- beta-gallium oxide [C2/m], complex of carbon on the oxygen site and zirconium on the gallium site: HSE06 (remark: C_O–Zr_Ga(+5) has rearranged away from the named sites; C_O–Zr_Ga(+5) may not be converged) complex binding energy for C(O)^{4+} + Zr(Ga)^{+} -> (C(O)-Zr(Ga))^{5+} (positive = bound) -1.71 eV
- molybdenite (molybdenum disulfide) [P63/mmc], complex of carbon on the sulfur site and tantalum on the molybdenum site: HSE06 complex binding energy for Fermi energy at the valence band edge (positive = bound) -0.18 eV, complex binding energy for Fermi energy at mid-gap (positive = bound) -0.27 eV, complex binding energy for Fermi energy at the conduction band edge (positive = bound) -0.77 eV, complex binding energy for neutral pair from neutral constituents (positive = bound) -0.18 eV
- HZO [Pc], complex of gallium on the hafnium site and scandium on the hafnium site, chemically ordered alloy: r2SCAN (remark: the host may rearrange around Ga_Hf–Sc_Hf(+1); a lower state of Ga_Hf–Sc_Hf(+1) may be missing; the host may rearrange around Ga_Hf(+1)) complex binding energy for Ga(Hf)^{+} + Sc(Hf)^{0} -> (Ga(Hf)-Sc(Hf))^{+} (positive = bound) 0.64 eV
- monoclinic hafnium oxide [P21/c], complex of sulfur on the oxygen site and sulfur on the oxygen site: HSE06 (remark: the host may rearrange around S_O–S_O(+8); S_O–S_O(+8) may not be converged; S_O(+8) may not be converged; a level of S_O–S_O may be missing) complex binding energy for Fermi level at the host's own trapped hole's level (positive = bound) -6.44 eV
- gallium nitride, complex of germanium on the gallium site and a nitrogen-site vacancy: HSE06 complex binding energy for Fermi energy at the valence band edge (positive = bound) -1.39 eV, complex binding energy for Fermi energy at mid-gap (positive = bound) -0.54 eV, complex binding energy for Fermi energy at the conduction band edge (positive = bound) 1.09 eV, complex binding energy for neutral pair from neutral constituents (positive = bound) 1.09 eV
- alpha-quartz SiO2 [P3221], S on O's site next to Zr on Si's site: HSE06 (remark: some electrons of S_O–Zr_Si(-2) may be the host's own) complex binding energy for Fermi energy at the conduction band edge (positive = bound) 1.28 eV
- bixbyite indium oxide [Ia-3], complex of carbon on the oxygen site and tungsten on the indium site: PBE0 (remark: C_O–W_In(+5) has rearranged away from the named sites; the host may rearrange around C_O–W_In(+5); C_O–W_In(+5) may not be converged; a level of C_O–W_In may be missing) complex binding energy for C(O)^{2+} + W(In)^{3+} -> (C(O)-W(In))^{5+} (positive = bound) -1.59 eV
- zinc oxide, complex of nitrogen on the oxygen site and silicon on the zinc site: HSE06 complex binding energy for N(O)^{-} + Si(Zn)^{2+} -> (N(O)-Si(Zn))^{+} (positive = bound) 1.70 eV
- h-boron nitride, complex of magnesium on the boron site and magnesium on the boron site: HSE06 (remark: Mg_B–Mg_B can rearrange into a lower defect) complex binding energy for Fermi energy at mid-gap (positive = bound) 0.99 eV, complex binding energy for Fermi energy at the conduction band edge (positive = bound) 0.55 eV, complex binding energy for neutral pair from neutral constituents (positive = bound) 2.84 eV
- 3C-silicon carbide [F-43m], complex of nitrogen on the carbon site and a silicon-site vacancy: r2SCAN (remark: v_Si can rearrange into a lower defect) complex binding energy for N(C)^{+} + V(Si)^{0} -> (N(C)-V(Si))^{+} (positive = bound) 0.60 eV, complex binding energy for N(C)^{+} + V(Si)^{-} -> (N(C)-V(Si))^{0} (positive = bound) 1.67 eV
- baddeleyite (zirconia), complex of fluorine on the oxygen site and lanthanum on the zirconium site: HSE06 (remark: the host may rearrange around F_O–La_Zr(+2); the host may rearrange around La_Zr(+1)) complex binding energy for F(O)^{+} + La(Zr)^{+} -> (F(O)-La(Zr))^{2+} (positive = bound) 0.20 eV
- β-silicon nitride, complex of carbon on the silicon site and a silicon-site vacancy: PBE0 (remark: the host may rearrange around C_Si–v_Si(-2); C_Si–v_Si can rearrange into a lower defect; v_Si can rearrange into a lower defect) complex binding energy for C(Si)^{0} + V(Si)^{2-} -> (C(Si)-V(Si))^{2-} (positive = bound) 1.41 eV